Si0.15625Ge0.84375/Si0.03125Ge0.96875 heterostructure on a (001) Si0.3125Ge0.6875 substrate | HSE06 + SOC | conduction band offset of Si0.03125Ge0.96875 with respect to Si0.15625Ge0.84375 -0.0214 eV | valence band offset of Si0.15625Ge0.84375 with respect to Si0.03125Ge0.96875 -0.129 eV | theoretical band gap of Si0.15625Ge0.84375 0.884 eV | theoretical band gap of Si0.03125Ge0.96875 0.734 eV
Ba0.5Sr0.5TiO3/strontium stannate heterostructure on a (001) SrSnO3 substrate | a dielectric-dependent hybrid + SOC (remark: this method failed a lab check: barrier for electrons) | conduction band offset of SrSnO3 with respect to Ba0.5Sr0.5TiO3 0.106 eV